DFT results

We ran hybrid DFT (HSE06) on interstitial H in Ca6Sb2AsP (P21/c) and found that its transition level ε(+1/−1) measured from the VBM is 0.64 eV and its transition level ε(+1/−1) measured down from the CBM is 1.05 eV.
We ran DFT (r2SCAN) on Pr2O2Se (P-3m1) and found that its heat capacity per unit mass at constant volume and 298 K is 0.280 J/g·K.
When the GaAs (110)/Ge (110) interface, fit 2 is calculated with hybrid DFT (HSE06) (remark: this method missed its lab check), the barrier height for holes going from GaAs to Ge is -0.61 eV and the barrier height for electrons going from Ge to GaAs is 0.02 eV. Measurements on the interface of Ge with GaAs find a valence band offset of 0.57 eV (in size, film, (110) face, (1x1) GaAs substrate, 14 A epitaxial Ge, XPS) and a conduction band offset of 0.27 eV (in size).
When W4Ru5Ag (C2/m) (on the lattice of Nb4Ru5Ag) is calculated with HISS, the calculated Eg is 0.0 eV.